Simulation summary

r²SCAN with HSE06 band edges predicts that Hg on Ga's site in AgHg2GaS4 (space group I-42m) has a transition level above valence band (+1/-1) of 0.36 eV and a transition level below conduction band (+1/-1) of 0.83 eV.

r²SCAN with HSE06 band edges gives the Mg self-interstitial (Mg(i)) in geikielite (TiMgO3) (space group R-3) (remark: further charges may be stable) a transition level above valence band (+2/0) of 4.24 eV and a transition level below conduction band (+2/0) of 1.07 eV.

HSE06 predicts that Sm on Ba's site in rock-salt BaTe (space group Fm-3m) (remark: 4f levels left out) has a transition level above valence band (+1/0) of 2.26 eV and a transition level below conduction band (+1/0) of 0.04 eV.

HSE06 gives a defect pair of substitutional Ca on the Al site and substitutional C on the Al site (Ca(Al)–C(Al)) in corundum (Al2O3) (remark: C_Al–Ca_Al(-4) has rearranged away from the named sites; the host may rearrange around C_Al–Ca_Al(-4); C_Al–Ca_Al(-4) may not be converged) a transition level above valence band (-3/-4) of 7.00 eV and a transition level below conduction band (-3/-4) of 1.11 eV.

HSE06 gives a Se antisite on the Si site (Se(Si)) in AgLa3SiSe7 (space group P63) a transition level above valence band (+2/+1) of 0.28 eV, a transition level below conduction band (+2/+1) of 2.08 eV, a transition level above valence band (+1/0) of 0.65 eV, a transition level below conduction band (+1/0) of 1.70 eV, a transition level above valence band (0/-1) of 1.55 eV and a transition level below conduction band (0/-1) of 0.81 eV.

DD-RSH-CAM gives substitutional S on the F site (S(F)) in LiAsF6 (space group R-3) (remark: further charges may be stable) a transition level above valence band (+3/+1) of 5.97 eV, a transition level below conduction band (+3/+1) of 7.58 eV, a transition level above valence band (+1/0) of 7.19 eV, a transition level below conduction band (+1/0) of 6.36 eV, a transition level above valence band (0/-1) of 9.57 eV and a transition level below conduction band (0/-1) of 3.98 eV.

r²SCAN with HSE06 band edges gives substitutional Se on the O site (Se(O)) in monoclinic HfO2 (site 4e at 0.43 0.17 0.66) (remark: further charges may be stable) a transition level above valence band (+4/+2) of 1.46 eV, a transition level below conduction band (+4/+2) of 4.23 eV, a transition level above valence band (+2/0) of 2.17 eV, a transition level below conduction band (+2/0) of 3.51 eV, a transition level above valence band (0/-2) of 5.50 eV and a transition level below conduction band (0/-2) of 0.18 eV.

HSE06 gives P on Se's site in BaSe3 (space group P-421m) (site 2c at 0 0.5 0.17) a transition level above valence band (+1/0) of 0.17 eV, a transition level below conduction band (+1/0) of 1.75 eV, a transition level above valence band (0/-1) of 0.92 eV and a transition level below conduction band (0/-1) of 0.99 eV.

HSE06 gives interstitial H in 2H-MoSeS (space group P63mc) a transition level above valence band (+1/0) of 0.94 eV and a transition level below conduction band (+1/0) of 0.42 eV.

DD-RSH-CAM predicts that the C vacancy (V(C)) in C12H12CdCl2N2O2 (space group P-1) (site 2i at 0.41 0.83 0.52) (remark: further charges may be stable) has a transition level above valence band (+1/0) of 0.87 eV and a transition level below conduction band (+1/0) of 4.09 eV.

HSE06 gives substitutional Si on the O site (Si(O)) in cubic Sc2O3 (space group Ia-3) (remark: further charges may be stable) a transition level above valence band (-1/-2) of 4.95 eV and a transition level below conduction band (-1/-2) of 0.76 eV.

r²SCAN+rVV10 with HSE06 band edges gives Al on Ge's site in Ba2GeS4 (space group Pnma) (remark: The perfect crystal gains by a distortion that a defect or a carrier set off in another calculation, so it is probably unstable at 0 K, and these numbers are for the undistorted form) a transition level above valence band (0/-1) of 0.93 eV and a transition level below conduction band (0/-1) of 2.44 eV.

DD-RSH-CAM gives the H interstitial (H(i)) in Cu2AgPS4 (space group I-42m) a transition level above valence band (+1/-1) of 1.57 eV and a transition level below conduction band (+1/-1) of 1.37 eV.

DD-RSH-CAM gives substitutional Li on the Cd site (Li(Cd)) in zinc-blende CdS (space group F-43m) a transition level above valence band (+1/-1) of 0.84 eV and a transition level below conduction band (+1/-1) of 1.85 eV.

r²SCAN+rVV10 with HSE06 band edges gives substitutional Br on the S site (Br(S)) in DyCsS4 (space group P4/nbm) (remark: 4f levels left out) a transition level above valence band (0/-1) of 0.74 eV and a transition level below conduction band (0/-1) of 1.25 eV.

HSE06 gives Mg on Hf's site in HfZrO4 (space group Pc) (an ordered alloy) (remark: the host may rearrange around Mg_Hf(0)) a transition level above valence band (0/-1) of 1.01 eV and a transition level below conduction band (0/-1) of 4.57 eV.

PBE0 gives a defect pair of the H interstitial and the O vacancy (H(i)–V(O)) in argutite (GeO2) (remark: the atom fills the vacancy) a transition level above valence band (+3/+1) of 2.11 eV.

r²SCAN+rVV10 with HSE06 band edges predicts that substitutional Sb on the Se site (Sb(Se)) in Ge4Se9 (space group Pca21) (site 4a at 0.15 0.34 0.48) has a transition level above valence band (+1/0) of 0.69 eV, a transition level below conduction band (+1/0) of 1.58 eV, a transition level above valence band (0/-1) of 1.61 eV and a transition level below conduction band (0/-1) of 0.66 eV.

r²SCAN with HSE06 band edges predicts that substitutional F on the O site (F(O)) in Mo3Sc2O12 (space group Pbcn) (site 8d at 0.17 0.36 0.2) (remark: further charges may be stable) has a transition level above valence band (+1/0) of 4.09 eV and a transition level below conduction band (+1/0) of 1.06 eV.

DD-RSH-CAM gives the Ca self-interstitial (Ca(i)) in Ca8SrAs6 (space group R-3) (remark: further charges may be stable) a transition level above valence band (+2/+1) of 2.09 eV, a transition level below conduction band (+2/+1) of 0.24 eV, a transition level above valence band (+1/0) of 2.27 eV and a transition level below conduction band (+1/0) of 0.06 eV.

r²SCAN with HSE06 band edges gives interstitial Cu in B-Ta2O5 (space group C2/c) (remark: further charges may be stable) a transition level above valence band (+3/+2) of 1.34 eV, a transition level below conduction band (+3/+2) of 3.35 eV, a transition level above valence band (+2/+1) of 2.39 eV, a transition level below conduction band (+2/+1) of 2.30 eV, a transition level above valence band (+1/0) of 4.66 eV and a transition level below conduction band (+1/0) of 0.03 eV.

HSE06 gives the As interstitial (As(i)) in α-Si3N4 (remark: further charges may be stable) a transition level above valence band (0/-1) of 3.41 eV, a transition level below conduction band (0/-1) of 2.72 eV, a transition level above valence band (-1/-2) of 4.96 eV, a transition level below conduction band (-1/-2) of 1.17 eV, a transition level above valence band (-2/-3) of 5.10 eV and a transition level below conduction band (-2/-3) of 1.03 eV.

r²SCAN+rVV10 with HSE06 band edges gives substitutional La on the Sr site (La(Sr)) in rock-salt SrSe (remark: further charges may be stable) a transition level above valence band (+1/0) of 3.02 eV and a transition level below conduction band (+1/0) of 0.05 eV.

HSE06 gives Ba on Pt's site in Ba5Pt2O9 (space group P321) (site 2d at 1/3 2/3 0.9) (remark: further charges may be stable) a transition level above valence band (0/-2) of 0.87 eV and a transition level below conduction band (0/-2) of 2.80 eV.